| Formula | Symmetry | Functional | Magnetic moment [μB per formula unit] |
|---|---|---|---|
| CsMo3S3 | P63/m | r²SCAN+rVV10 | 0.00 |
| Hf$_{2}$Ta$_{2}$Rh | #139 | r²SCAN | 0.00 |